DFT results

Task: estimate the GGA-PBEsol result for TiLi2MgS4 (space group I-42m, #121).
Answer: cell volume 334.9 Å³ and number of formula units Z 2

Q: What does r²SCAN give for BiSr2O4 (space group Pbam, #55)?
A: The cell volume (14 atoms) is 226.8 Å³.

Q: What does GGA-PBEsol give for Mo10B4AsP (space group I422, #97)?
A: The cell volume is 396.5 Å³ and the number of formula units Z is 2.

Task: estimate the r²SCAN+U result for Co2LaNaO5 (space group Pnma, #62).
Answer: cell volume (72 atoms) 808.6 Å³